Calculated properties

Within r2SCAN+rVV10 with HSE06 band edges, a tetragonal Rb2HgO2(101)/orthorhombic AlInN2(100) [wurtzite (11-20)] heterostructure is found to have a VBM of Rb2HgO2 relative to AlInN2 of -2.08 eV and a CBM of Rb2HgO2 relative to AlInN2 of -1.20 eV.

InBiCa2O6 (space group P21/c) was studied in r2SCAN, where its total (electronic + ionic) dielectric constant equals 22.7.

Within r2SCAN with HSE06 band edges, a native Ga interstitial (Ga_{i}) in Ga2Ca3N4 (space group C2/c) (under the most favorable growth conditions for the defect) is found to have a defect formation energy of the -3 charge state for EF at the valence band edge of 12.88 eV.

Within r2SCAN, Mn3Sc3Ge2Si (space group P-62m) (remark: metallic, and in good metals electrons carry most of the heat) is found to have a K/μ of 1.35, a longitudinal sound velocity of 6.05 km s⁻¹, a transverse speed of sound of 3.70 km s⁻¹, a Debye-averaged speed of sound of 4.08 km s⁻¹, a θD of 474 K and a minimum lattice thermal conductivity of 1.1 W/mK.

Within r2SCAN, AgSc5 (space group P4/mmm) is found to have a CIELAB lightness L* of 76, an a* value of -2, a CIE b* of 3 and a C* value in CIELAB color space of 4.

Within rVV10, UPt4Ag (space group F-43m) (remark: doubtful: the cells may be in different spin or electronic states, so their differences needn't come from the stated change) is found to have an E_form of -0.54 eV/atom.

Within PBEsol, Ga2ZnCu3 (space group P4/mmm) is found to have an E_form of -0.06 eV/atom.

hexagonal InSc3 (space group P63/mmc) was studied in PBE, where its E_form equals -0.30 eV/atom.

Within r2SCAN+rVV10, Pt substituting for Cr (6-fold site) in C14 TiCr2 (space group P63/mmc) (1 in 24) is found to have a substitution energy of -1.71 eV.

Within r2SCAN+rVV10, Si0.79N0.14H0.07 glass (2.344 g/cm3) (remark: a learned potential made the glass) is found to have a harmonic vibrational heat capacity per unit mass at 100 K of 0.280 J/(g K), a harmonic vibrational heat capacity per unit mass at 150 K of 0.449 J/(g K), a harmonic vibrational heat capacity per unit mass at 200 K of 0.580 J/(g K), a harmonic vibrational heat capacity per unit mass at 250 K of 0.676 J/(g K), a harmonic vibrational heat capacity per unit mass at room temperature of 0.746 J/(g K) and a harmonic vibrational heat capacity per unit mass at 400 K of 0.837 J/(g K).

Au2RhZr (space group I-4m2) was studied in r2SCAN, where its volume-normalised absorption cross-section of a small spherical particle in water over 400–700 nm equals 9.7 μm²/μm³ and its volume-normalised absorption cross-section of a small spherical particle in water over 700–1350 nm equals 2.8 μm²/μm³.

Within r2SCAN+U, Np2KCs2O7 (space group P-1) is found to have an average net Bader charge per Cs atom of 0.85 e, an average net Bader charge per K atom of 0.86 e, an average net Bader charge per Np atom of 2.75 e and an average net Bader charge per O atom of -1.15 e.